{"formula": "CuPd(HCO3)(NO3)3", "sg": "P21", "xc": "r2SCAN+U+rVV10", "volume of the conventional unit cell (Z = 2) [Å³]": 464.0}
{"formula": "Sc3InN4", "sg": "P2_1/m", "xc": "r2SCAN", "volume of the unit cell [Å³]": 188.4, "number of formula units Z": 2, "volume per atom [Å³]": 11.77}
{"formula": "AuPb", "sg": "P6_3/mmc", "xc": "HSE06", "unit-cell volume [Å³]": 101.7, "number of formula units Z": 2}
{"formula": "Pb4Sn3Se7", "sg": "R3m", "xc": "r2SCAN", "volume of the conventional unit cell (hexagonal axes, 42 atoms) [Å³]": 1199}
{"formula": "ScMoO4F", "sg": "C2/m", "xc": "r2SCAN+D3(BJ)", "remark": "doubtful: it relaxed to a cell whose proportions differ from the given one's by over 8%", "unit cell volume (28 atoms) [Å³]": 449.8}
{"formula": "Hf2Mo3Al4", "sg": "Fmmm", "xc": "r2SCAN", "unit-cell volume (36 atoms) [Å³]": 623.9}
{"formula": "TiRh4Al3", "sg": "I4/mmm", "xc": "r2SCAN", "unit cell volume (Z = 2) [Å³]": 217.8}
{"formula": "As2Sb2Se3Te3", "sg": "Cm", "xc": "LDA", "cell volume V [Å³]": 534.1, "number of formula units Z": 2}